Cu₂CdSnO₄ (P-3m1) was studied in DFT-PBEsol, where its unit cell volume equals 115.8 Å³ and its number of formula units Z equals 1.

CdSnO₂ (P4mm) was studied in DFT (LDA), where its unit-cell volume (4 atoms) equals 64.38 Å³.

scheelite-type BaMoO4 (I41/a) was studied in DFT-r2SCAN, where its unit-cell volume equals 402.3 Å³ and its number of atoms in the cell equals 24.

Ta₃O₇F (Cmmm) was studied in DFT-r2SCAN, where its cell volume V equals 265.1 Å³ and its number of formula units Z equals 2.

AgAlTeSe (I2₁2₁2₁) was studied in DFT-PBEsol, where its conventional cell volume (Z = 4) equals 429.9 Å³.

RhAg (P3m1) was studied in DFT-r2SCAN, where its volume of the unit cell (Z = 2) equals 61.56 Å³ and its volume per atom equals 15.39 Å³.

Within DFT (LDA), AlB2-type yttrium disilicide is found to have a cell volume of 54.45 Å³, a number of atoms in the cell of 3 and a volume per atom of 18.15 Å³.

Within DFT-r2SCAN, Ga₃P₂Sb (I-4m2) is found to have a unit cell volume of 276.6 Å³ and a number of atoms in the cell of 12.

KYSiS₄ (P2₁) was studied in DFT-r2SCAN, where its unit-cell volume (Z = 2) equals 347.8 Å³.

SiI2 (P-3m1) was studied in r²SCAN+rVV10, where its cell volume (Z = 1) equals 102.2 Å³.

Within DFT-r2SCAN, K₂SbO₂(PO₄) (Pnma) is found to have a unit cell volume (40 atoms) of 614.0 Å³ and a volume per atom of 15.35 Å³.

Within DFT-r2SCAN, MnZr₃N₅ (C2/m) is found to have a conventional cell volume (144 atoms) of 1672 Å³.